Computed values

amorphous In2O3, interstitial N by HSE06 (remark: this method failed its lab check; a learned potential made the glass; often metastable) => standard deviation over sites of the -1/-3 transition level above the valence band edge 0.06 eV
a-Sc₄₀O₆₀, silver interstitial (Agᵢ) by HSE06 (remark: this method failed its lab check; a learned potential made the glass) => standard deviation over sites of the +3/+2 transition level above the valence band edge 0.57 eV, standard deviation over sites of the +2/+1 transition level above the valence band edge 0.31 eV, standard deviation over sites of the +1/0 transition level above the valence band edge 0.41 eV, standard deviation over sites of the 0/-1 transition level above the valence band edge 0.39 eV, standard deviation over sites of the +3/+1 transition level above the valence band edge 0.24 eV, standard deviation over sites of the +1/-1 transition level above the valence band edge 0.38 eV
a-La₂₀Al₂₀O₆₀, substitutional boron on the aluminum site (BAl) by HSE06 (remark: this method failed its lab check; a learned potential made the glass) => standard deviation over sites of the +1/0 transition level above the valence band edge 0.25 eV
amorphous ZrSiO4, Ge on Si's site by HSE06 (remark: this method failed its lab check; a learned potential made the glass) => standard deviation over sites of the 0/-1 transition level above the valence band edge 0.20 eV, standard deviation over sites of the -1/-2 transition level above the valence band edge 0.35 eV, standard deviation over sites of the 0/-2 transition level above the valence band edge 0.24 eV